DFT results

## three-coordinate F in the HfO2 layer of a HfO2 (4 nm)/SiO2 (1.205 nm) gate stack with an interface dipole of +0.4 V
HSE06 trap levels in a Markov noise model with charge-sheet steps results
common logarithm of the RTN level in µV: 2.42